First-principles data

We ran r²SCAN+rVV10 on NaSe4Tl2V (I-4) and found that its volume of the conventional unit cell (16 atoms) is 477.6 Å³. When CsNO (Amm2) is calculated with MACE-MPA-0 (machine-learned potential) (remark: doubtful: it relaxed to a cell whose proportions differ from the given one's by over 8%), the volume of the conventional unit cell (6 atoms) is 150.0 Å³ and the volume per atom is 24.99 Å³. We ran r2SCAN on Ba8In2Pd (C2/m) and found that its volume of the conventional unit cell is 977.7 Å³ and its number of formula units Z is 2. We ran HSE06 on LiFeAl2O6 (C2/m) (remark: not the ground state) and found that its volume of the conventional unit cell is 203.3 Å³ and its number of formula units Z is 2. We ran r2SCAN on F7PaRb2 (C2/c) and found that its volume of the conventional unit cell (40 atoms) is 663.6 Å³. We ran r²SCAN+rVV10 on AgGaS2 (P3m1) and found that its volume of the conventional unit cell (Z = 1) is 74.45 Å³ and its volume per atom is 18.61 Å³. We ran HSE06 on Cu3Au-type Cu3Pt and found that its volume of the conventional unit cell is 51.19 Å³, its number of formula units Z is 1 and its volume per atom is 12.80 Å³. We ran r2SCAN on C4GaNb6 (Cmcm) and found that its volume of the conventional unit cell is 571.1 Å³ and its number of atoms in the cell is 44. When Cu2HgIn2S5 (Cm) is calculated with HSE06, the volume of the conventional unit cell is 447.6 Å³, the number of atoms in the cell is 20 and the volume per atom is 22.38 Å³. When In3GaP4 (Cm) is calculated with PET-MAD-S 1.6 (machine-learned potential), the volume of the conventional unit cell is 388.7 Å³ and the number of formula units Z is 2. When MgO10V5 (P1) is calculated with r²SCAN+U, the volume of the conventional unit cell (Z = 1) is 174.7 Å³. When N7Sc5Y2 (C2/m) is calculated with PET-MAD-S 1.6 (machine-learned potential), the volume of the conventional unit cell (28 atoms) is 344.8 Å³ and the volume per atom is 12.31 Å³. When BaAg2O4 (I41/a) is calculated with r2SCAN, the volume of the conventional unit cell is 422.8 Å³ and the number of atoms in the cell is 28. When AgIn2Zn (Pm) is calculated with LDA, the volume of the conventional unit cell (4 atoms) is 78.57 Å³. We ran r²SCAN+rVV10 on GaN and found that its volume of the conventional unit cell is 45.20 Å³, its number of atoms in the cell is 4 and its volume per atom is 11.30 Å³. We ran LDA on Ti (Im-3m) and found that its volume of the conventional unit cell is 31.66 Å³ and its number of atoms in the cell is 2.